Crystal	Symmetry	Method	Result
CaSc2MoO6	P1	r2SCAN+U	hole mass (at 23° from [101]) 11 m_e; hole mass (at 15° from b) 23 m_e; hole mass (at 5° from [10−1]) 29 m_e
K3NaBe2F8	P-3m1, #164	r²SCAN	hole mass (in the ab plane) 37 m_e; hole mass (along c) 11 m_e
PuZn3As3	R-3, #148	r²SCAN	hole mass (in the ab plane) 0.20 m_e; hole mass (along c) 0.46 m_e
C13H15N5O2S	P-1, #2	r2SCAN+rVV10	hole mass (at 24° from a) 6.4 m_e; hole mass (at 20° from the normal to the ac plane) 24 m_e; hole mass (at 14° from the normal to the ab plane) 31 m_e
Be2InO2(PO4)	C2/c, #15	r²SCAN	hole mass (along c) 0.86 m_e; hole mass (normal to the bc plane) 33 m_e
Mn4Nb2O9	P-3c1, #165	r2SCAN+U	hole mass (in the ab plane) 5.5 m_e; hole mass (along c) 47 m_e
VO2(M1)	-	r2SCAN+U	hole mass (at 32° from the normal to the bc plane) 1.6 m_e; hole mass (at 32° from c) 4.8 m_e; hole mass (along b) 6.7 m_e
TiTa(PO4)3	R3c, #161	r²SCAN	hole mass (in the ab plane) 5.0 m_e; hole mass (along c) 5.3 m_e
C10H16N2O8Pd	P1, #1	r2SCAN+rVV10	hole mass (at 9° from a) 5.8 m_e; hole mass (at 6° from b) 42 m_e
Tl4Si5O12	C2/c, #15	r²SCAN	hole mass (normal to the ab plane) 1.6 m_e; hole mass (along a) 9.7 m_e
NaCmTiO4	P4/nmm, #129	r²SCAN	hole mass (in the ab plane) 1.5 m_e
Fr4Mn3F10	I4/mmm	r2SCAN+U	hole mass (in the ab plane) 30 m_e; hole mass (along c) 29 m_e
Cs4GeSe4	P42/nmc	r2SCAN+rVV10	hole mass (in the ab plane) 3.1 m_e; hole mass (along c) 2.2 m_e
KSr2PuO6	P21/c	r²SCAN	hole mass (at 14° from c) 3.1 m_e; hole mass (along b) 4.1 m_e; hole mass (at 14° from the normal to the bc plane) 5.3 m_e
GaSb3(PO4)6	R3, #146	r²SCAN	hole mass (in the ab plane) 18 m_e; hole mass (along c) 4.2 m_e
Zn2P2O7	C2, #5	r²SCAN	hole mass (along a) 2.3 m_e; hole mass (along b) 3.2 m_e
C11H17NO	C2, #5	r2SCAN+rVV10	hole mass (along b) 8.5 m_e; hole mass (at 14° from the normal to the bc plane) 11 m_e; hole mass (at 14° from c) 23 m_e
C10H9NO6	P-1	r2SCAN+rVV10	hole mass (at 10° from [10−1]) 2.8 m_e; hole mass (at 3° from the normal to the ac plane) 34 m_e
KLi2AsBr6	R-3, #148	r2SCAN+rVV10	hole mass (in the ab plane) 2.3 m_e
AgCu2HS2O10	C2/m, #12	r²SCAN	hole mass (along b) 3.2 m_e; hole mass (at 12° from c) 3.3 m_e; hole mass (at 12° from the normal to the bc plane) 8.3 m_e
CsRb2CaCl5	Immm, #71	r2SCAN+rVV10	hole mass (along b) 0.92 m_e; hole mass (along a) 43 m_e
Al2TeSe2	I4_1md, #109	r2SCAN+rVV10	hole mass (in the ab plane) 1.9 m_e; hole mass (along c) 4.6 m_e
Sr3CuMnO6	C2/c, #15	r2SCAN+U	hole mass (along c) 4.8 m_e; hole mass (normal to the bc plane) 13 m_e
C15H14Cl2FNO3	P-1, #2	r2SCAN+rVV10	hole mass (at 22° from [111]) 7.7 m_e; hole mass (at 15° from [1−10]) 14 m_e
RbVCl6	C2/m	r2SCAN+rVV10	hole mass (along b) 1.1 m_e; hole mass (at 4° from the normal to the ab plane) 3.0 m_e; hole mass (at 4° from a) 6.3 m_e
FrCu2Cl3	Cmcm, #63	r2SCAN+rVV10	hole mass (along a) 5.9 m_e; hole mass (along b) 6.2 m_e; hole mass (along c) 6.3 m_e
PbVOF5	Pbcm, #57	r²SCAN	hole mass (along c) 0.41 m_e; hole mass (along b) 3.7 m_e; hole mass (along a) 7.5 m_e
C9H9ClO	Fdd2, #43	r2SCAN+rVV10	hole mass (along a) 2.3 m_e; hole mass (along c) 6.4 m_e
CsKBe2Cl6	C2/c	r2SCAN+rVV10	hole mass (at 2° from [101]) 2.1 m_e; hole mass (along b) 2.6 m_e; hole mass (at 14° from [10−1]) 23 m_e
C10H23NOZn	P-1, #2	r2SCAN+rVV10	hole mass (at 6° from [01−1]) 3.8 m_e; hole mass (at 18° from [1−1−1]) 30 m_e
K2ThCl6	P21/c	r2SCAN+rVV10	hole mass (at 15° from c) 4.0 m_e; hole mass (along b) 18 m_e; hole mass (at 15° from the normal to the bc plane) 37 m_e
Mg2WMoO6	P2_1/c, #14	r2SCAN+U	hole mass (along b) 3.3 m_e; hole mass (at 11° from a) 4.1 m_e; hole mass (at 11° from the normal to the ab plane) 14 m_e